Computed values

[DFT (r2SCAN)] V4C2SbAs (space group #187): states at the Fermi level per eV per atom of its element (V 3d) = 0.66, states at the Fermi level per eV per atom of its element (C 2p) = 0.052, states at the Fermi level per eV per atom of its element (Sb 5s) = 0.027, states at the Fermi level per eV per atom of its element (Sb 5p) = 0.24, states at the Fermi level per eV per atom of its element (As 4s) = 0.009, states at the Fermi level per eV per atom of its element (As 4p) = 0.11
[r²SCAN+rVV10] NH4La(C2O4)(SO4)·H2O (space group #14): bulk modulus = 45 GPa
[DFT (PBEsol)] In2BaP2 (space group #12) (remark: doubtful: the gap is so narrow that the bands may be crossed or inverted): calculated band gap = 0.0 eV
[G0W0@r²SCAN] TiAgS2 (space group #194), start: r²SCAN: lifetime of electrons at 2 eV by G0W0 = 1.8 fs, inelastic mean free path of electrons at 2 eV by G0W0 = 0.5 nm, lifetime of holes at 2 eV by G0W0 = 11.9 fs, inelastic mean free path of holes at 2 eV by G0W0 = 3.9 nm, inelastic mean free path of electrons at 5 eV by G0W0 = 0.9 nm
[DFT (r2SCAN)] TaAl12 (space group Im-3): states at Fermi level with spin-orbit coupling = 0.53 per eV per atom, cohesive energy with spin-orbit coupling = 3.94 eV/atom
[DFT (r2SCAN)] stannite Cu2HgGeS4 (space group I-42m): rms displacement at 298 K (S, c) = 0.100 Å, rms displacement at 298 K (S, perpendicular to c) = 0.099 Å
[PBEsol+DMFT] MnBa2O4 (space group #139), substitutional cesium on the barium site, 1-in-10 replacement (remark: not the ground state): largest lasting moment of a d shell in the paramagnet = 2.882 μB, largest instantaneous moment of a d shell = 3.117 μB
[DFT (PBEsol)] InIrOsTi (space group #216): formation energy = -0.4 eV/atom
[DFT (PBEsol)] YOs4Ge2 (space group P42/mnm): volume = 16 Å³/atom
[r²SCAN+U+rVV10] CuKSbI6 (space group #5): calculated band gap = 0.0 eV
[r²SCAN+rVV10] melt-quenched amorphous H-N-B-Si (30 at.% N, 20 at.% B and 10 at.% Si, balance H, 1.727 g/cm3) (remark: a learned potential made the glass; this method failed its lab check; its conductivities tend to be low): Allen-Feldman thermal conductivity (600 K) = 0.820 W/(m K)
[r²SCAN+rVV10] SnSr2Se5 (space group #18): hole mass (along b) = 3.4 m_e, hole mass (along c) = 5.3 m_e, hole mass (along a) = 6.5 m_e
[DFT (r2SCAN)] Ba2Zn3Al (space group Cm): field gradient Vzz (Al) = 0.69 ×10²¹ V/m², field gradient's asymmetry (Al) = 0.31, quadrupole coupling size (Al) = 2.43 MHz, highest NQR line (Al) = 0.717 MHz
[DFT (PBEsol)] orthorhombic cesium lead bromide (space group #62), under uniaxial strain of +0.8% in the [010] direction: energy relative to the unstrained cell = 0.135 meV/atom, uniaxial stress, positive in tension = 0.149 GPa
[hybrid DFT (HSE06)] Mg2Zn5O7 (space group C2/m): calculated widest gap near the Fermi level = 3.364 eV, calculated gap between filled and empty levels = 3.364 eV
[DFT (r2SCAN)] Be2Zn3S5(10-2) (space group #4): surface energy = 0.5 J/m2
[DFT (PBEsol)] Mg3Ni2O6 (space group I4/mmm): density of states within about 0.4 eV of the Fermi level = 0.353 states/eV per atom, spin polarisation near the Fermi level = 11.86 %, largest spin moment on one atom = 0.512 μB
[r²SCAN+U] V2Li6O7 (space group #2): net magnetic moment = 0.0 μB/atom
[DFT (r2SCAN)] orthorhombic NiTiSi: interband ε2 (0.5 eV) = 37, interband ε2 (0.75 eV) = 49, interband ε2 (1 eV) = 44, interband ε2 (1.25 eV) = 36, interband ε2 (1.5 eV) = 32, interband ε2 (2 eV) = 24
[DFT (r2SCAN)] Al9Ni3Dy (space group #155): electrons outside the atoms per formula unit = 0.53
[DFT (r2SCAN)] Al9Ba5 (space group #166): calculated band gap = 0.0 eV
[MACE-MPA-0+D3(BJ) (machine-learned potential)] Ca2SrI6 (space group P-62m): volume = 35 Å³/atom
[DFT (r2SCAN)] PtIr3La2Sb4 (space group #115): field gradient Vzz (La) = -1.12 ×10²¹ V/m², quadrupole coupling size (La) = 5.58 MHz, highest NQR line (La) = 1.19 MHz
[r²SCAN+rVV10] SnAu2CaSe4 (space group #23) (remark: has imaginary modes): most imaginary phonon frequency = -55 cm-1, highest phonon frequency = 257 cm-1, highest longitudinal phonon frequency at gamma = 245 cm-1